Computed values

BaAu2S2 [I41/amd], (001) surface, ending in half a plane of Au over BaS2, from the bulk band edges | r2SCAN+rVV10 | conduction band minimum below the vacuum level 2.90 eV
K3As (potassium arsenide) [P63/mmc, no. 194], (0001) surface, outermost layer K, subsurface KAs, from the bulk band edges | HSE06 | conduction band minimum below the vacuum level 1.64 eV
(010) Sr2VO(AsO4)2 surface [Cc, no. 9], outermost layer 2 O, subsurface Sr and As, from the bulk band edges | r2SCAN+U | conduction band minimum below the vacuum level 4.14 eV
(001) Pb3SI3Br surface [P21/m, no. 11], outermost layer I, subsurface Pb, from the bulk band edges | r2SCAN+rVV10 | conduction band minimum below the vacuum level 3.56 eV